Computed values

| formula | space group | case | functional | result |
|---|---|---|---|---|
| WNaSi2 | C2/m, no. 12 | - | r²SCAN | formation energy -0.19 eV per atom |
| CuAlGeSe4 | I-4 | - | r²SCAN | mean on site force constant (Cu) 60 N/m; mean on site force constant (Al) 167 N/m; mean on site force constant (Ge) 201 N/m; mean on site force constant (Se) 133 N/m |
| Si3As2S3 | P1, no. 1 | - | r²SCAN+rVV10 | density 2.91 g/cm³; energy above competing phases 23 meV/atom; cohesive energy 4.17 eV/atom |
| U6ON5 | C2/m | - | HSE06 | calculated band gap 0.00 eV |
| MgSiO3 | Pbcn, no. 60 | - | r²SCAN | field gradient Vzz (Si) -4.05 ×10²¹ V/m²; field gradient's asymmetry (Si) 0.43 |
| TlZr2C MAX phase | - | valence-band holes | HSE06 + spin-orbit coupling | Seebeck coefficient at 600 K (doping 1e+18 per cm³) 10 μV/K; Seebeck coefficient at 600 K (doping 1e+19 per cm³) 10 μV/K; Seebeck coefficient at 600 K (doping 1e+20 per cm³) 10 μV/K; Seebeck coefficient at 600 K (doping 1e+21 per cm³) 8 μV/K |
| CrF3 | Pnma, no. 62 | - | r²SCAN+U | volume 11.9 Å³ per atom |
| HgCs2I | Cmcm, no. 63 | - | r²SCAN+rVV10 | states at the Fermi level 0.45 per eV per atom |
| FeNi4Ru | P-1 | - | HSE06 | calculated band gap 0.00 eV |
| Pb3MgSe2Te2 | R3m | on the lattice of Pb3CdSe2Te2 | rev-vdW-DF2 | calculated band gap 0.45 eV |
| Zn4La4Si3Ge | Imm2, no. 44 | - | GGA-PBEsol | longitudinal speed of sound in a polycrystal 5.158 km/s; transverse speed of sound in a polycrystal 3.135 km/s; elastic Debye temperature 368.7 K |
| Ga5FeTi | P4/mmm, no. 123 | - | r²SCAN | states at the Fermi level per eV per atom of its element (Ti 3d) 0.79; states at the Fermi level per eV per atom of its element (Fe 3d) 0.75; states at the Fermi level per eV per atom of its element (Ga 4s) 0.024; states at the Fermi level per eV per atom of its element (Ga 4p) 0.15 |
| GaCu3O3 | P-1, no. 2 | - | r²SCAN | magnetic moment 0.00 μB per atom |
| LiNiMnO4 | Imma | - | r²SCAN | volume 9.5 Å³ per atom |
| Zr3Lu4O12 | P1, no. 1 | - | r²SCAN | mean Bader charge (Lu) 2.21 e; mean Bader charge (Zr) 2.67 e; mean Bader charge (O) -1.40 e |
| SrSiO3 | Pna21, no. 33 | antimony at the silicon position (Sb_Si), 1 out of 8 | GGA-PBEsol | substitution energy 6.40 eV |